We ran r2SCAN on Sr3GeO5 [No. 130] and found that its mean atomic volume is 15.4 A^3/atom. We ran r2SCAN on Cu2Si [No. 189] and found that its shear modulus of elasticity is 42.6 GPa, its elastic modulus (E) is 117 GPa, its Poisson ratio (ν) is 0.37, its ρ is 7.13 g/cc, its K is 150 GPa and its universal anisotropic index is 1.7. We ran r²SCAN with HSE06 band edges on a film of AlCu on amorphous SiO2 (remark: a learned potential made the glass; doubtful) and found that its hole barrier height is 5.115 eV. When LiCaScF6 [No. 174] is calculated with HSE06, the lowest optical phonon frequency at Γ (imaginary shown as negative) is -118.1 cm-1. When ordered La3IrSe0.5S1.5 [No. 12] is calculated with r²SCAN+rVV10, the wavelength of the reflectance dip is 670 nm and the minimum reflectance of the dip is 19 %. We ran r2SCAN on the (111) surface of Li5Mg2Ag5 [C2/m] and found that its specific surface energy is 0.76 J m-2. We ran r²SCAN shifted to the HSE06 gap + spin-orbit coupling on ordered Sr3BiSb0.5P0.5 [No. 14] and found that its static refractive index n(0) is 2.97, its high-frequency dielectric constant is 8.85, its 589 nm refractive index is 3.56, its optical birefringence (λ → ∞) is 0.087, its birefringence (λ = 589 nm) is 0.151 and its direct absorption edge (α = 1 μm⁻¹) is 1.12 eV. We ran r2SCAN on zinc titanium nitride (ZnTiN2) [No. 122] and found that its effective LO phonon energy ħω_LO is 87 meV. We ran r²SCAN+rVV10 on the (001) surface of CuMnTe4 [P2/m] (ending in half a plane of Cu over Te) and found that its sphere-integrated magnetic moment of the topmost manganese atoms is 3.69 μ_B. We ran r2SCAN on Ca4BiAsO [I4mm] (remark: signs depend on the cell's orientation) and found that its linear EO (Pockels) coefficient r13 is 1.58 pm/V, its linear EO (Pockels) coefficient r33 is -0.40 pm/V and its linear EO (Pockels) coefficient r51 is 0.39 pm/V. When LaLuTa2O8 [No. 5] is calculated with MACE-MPA-0 (machine-learned potential), the lowest optical phonon frequency at Γ (imaginary shown as negative) is 86.71 cm-1. We ran r2SCAN on SrN2 [I4/mmm] and found that its ρ is 4.15 g/cc, its signed distance to the hull of all other phases (positive above) is -182 meV per atom, its cohesive energy (E_coh) is 4.44 eV atom⁻¹ and its density of states at the Fermi level is 0.03 per eV per atom.